1. EuRh2Ge2 (I4/mmm): r²SCAN ΔEf -0.9 eV/atom
2. SnNI (P4/nmm), on the lattice of CeNI: vdW-DF2 (remark: without LO-TO splitting) ω_max(Γ) 506 cm⁻¹
3. SrZnMnF6 (P312): r2SCAN+U mean atomic volume 15 Å³/atom
4. Cu2Mn3O8 (C2/m), neutral O-site vacancy: r²SCAN ΔM_tot per vacancy 0.00 μ_B
5. SrCuAs (P63/mmc), Cu-site vacancy, under the most favorable growth conditions for the defect: r2SCAN with HSE06 band edges E_f(q = 0, EF = E_VBM) -0.04 eV, E_f(q = -1, EF = E_VBM) -0.04 eV
6. Ta4Pt4AlIn3 (P-43m): PET-OMat-S (machine-learned potential) speed of sound (shear waves, polycrystal) 2.202 km/s, Debye temperature (elastic) 270.8 K
7. Rh4AsP (R-3m): r²SCAN density of states at the Fermi level 0.32 per eV per atom
8. SrAl2Ge2 (P-3m1): r²SCAN pressure dependence ∂νi/∂P of the highest-frequency vibration 5.9 cm-1/GPa, −d ln ω_max/d ln V 1.15, minimum phonon Gruneisen parameter with a low-frequency cutoff of 50 cm-1 0.9, B 61 GPa
9. MgCd3Hg2Te6 (P3m1), +1.2% uniaxial strain parallel to [1-100]: r²SCAN energy difference ΔE with respect to the unstrained lattice 0.600 meV atom⁻¹, applied uniaxial stress (σ > 0 for tension) 0.461 GPa
10. La2Pd4AuSi3 (P-4m2): r²SCAN imaginary part of the interband dielectric function at 3 eV 7.5, imaginary part of the interband dielectric function at 5 eV 7.0
11. AlInSi2O7 (C2): MACE-MPA-0 (machine-learned potential) bulk modulus B0 164 GPa
12. HfTi2NiPd3As4 (Pm): r²SCAN Hf 5d contribution to N(EF) in states per eV per Hf atom 0.15, Ti 3d contribution to N(EF) in states per eV per Ti atom 0.39, Ni 3d contribution to N(EF) in states per eV per Ni atom 0.17, Pd 4d contribution to N(EF) in states per eV per Pd atom 0.062, As 4s contribution to N(EF) in states per eV per As atom 0.004, As 4p contribution to N(EF) in states per eV per As atom 0.067
13. Cd2P2O7 (P-1), (010) surface, top layer a half-occupied layer of O, then O: r²SCAN specific surface energy 0.6 J m⁻²
14. ZnLiVO4 (Cmcm), pressurized to 5 GPa: PBEsol lowest ω_opt(Γ) (< 0 if imaginary) 101.6 cm⁻¹, relative permittivity εr (electronic contribution, averaged over directions) 4.470, orientationally averaged refractive index in the long-wavelength limit 2.114
15. TlAg2PbF8 (P2/m): r²SCAN DOS(EF) (with SOC) 0.29 per eV per atom
16. Gd3Ni6Ga2 (Im-3m): r²SCAN mean atomic volume 16 Å³/atom